Simulation summary

[PBE] TiTaNbC3 in I4mm: cell volume V = 131.1 Å³, number of atoms in the cell = 12, volume per atom = 10.93 Å³
[SevenNet-0 (machine-learned potential)] Sn2CGe in R3m (remark: doubtful: it relaxed to a cell whose proportions differ from the given one's by over 8%): volume of the conventional unit cell (hexagonal axes, Z = 3) = 258.6 Å³
[r2SCAN+rVV10] CrZrF6 in I4/mmm: unit cell volume (16 atoms) = 275.5 Å³
[PET-MAD-S 1.6 (machine-learned potential)] ScHfMo4 in F-43m: unit cell volume = 433.7 Å³, number of formula units Z = 4
[SevenNet-0+D3(BJ) (machine-learned potential)] Cd2HgSeTe2 in Imm2: unit cell volume = 395.1 Å³, number of atoms in the cell = 12
[PET-OMat-S (machine-learned potential)] Pt2GeSi in Pmm2: conventional cell volume = 69.07 Å³, number of formula units Z = 1
[HISS] TaNbAsBi in Pc: unit cell volume (8 atoms) = 157.6 Å³
[HSE12] VFeF6 in R-3: unit cell volume (hexagonal axes) = 322.5 Å³, number of atoms in the cell = 24
[r²SCAN] titanium digermanide (TiGe2) in I4/mmm: volume of the unit cell = 96.30 Å³, number of formula units Z = 2, volume per atom = 16.05 Å³
[r²SCAN] B1 barium monoxide: volume of the unit cell = 170.5 Å³, number of formula units Z = 4
[r²SCAN] C3Ge3Si2 in Pmm2: cell volume V = 115.8 Å³, number of atoms in the cell = 8
[SevenNet-l3i5 (machine-learned potential)] Gd6TeO12 in R-3: unit cell volume (hexagonal axes) = 827.8 Å³, number of atoms in the cell = 57
[PBEsol] YSc2P2S in Immm: unit cell volume (12 atoms) = 228.7 Å³
[PBEsol] Cd3ZnS4 in Pm: volume of the unit cell = 186.2 Å³, number of formula units Z = 1
[r²SCAN] Nb2V3Ga in P63/mmc: unit-cell volume = 180.4 Å³, number of atoms in the cell = 12
[r2SCAN+rVV10] PbSnTe2 in R-3m: volume of the conventional unit cell (hexagonal axes) = 397.6 Å³, number of atoms in the cell = 12
[PET-MAD-S 1.6 (machine-learned potential)] Ca2N2F in C2/c: cell volume V (Z = 4) = 294.9 Å³
[r²SCAN] TiPdNiAl in F-43m: unit cell volume (16 atoms) = 220.9 Å³
[r²SCAN] Ti2V2C3 in R3m: unit cell volume (hexagonal axes, Z = 3) = 223.4 Å³
[PBEsol] Hf4B2GeZn in P-6m2: unit cell volume (8 atoms) = 133.8 Å³
[r²SCAN] Ir2Au3 in P4/nmm: unit-cell volume (80 atoms) = 1291 Å³
[r²SCAN] ZnAl2SiAs4 in I-42m: unit cell volume (16 atoms) = 354.9 Å³
[r²SCAN] Ho5Rh2O12 in C2/m: unit cell volume (38 atoms) = 487.5 Å³
[PET-OMat-S (machine-learned potential)] NaCl-type yttrium monosulfide: volume of the unit cell = 168.8 Å³, number of atoms in the cell = 8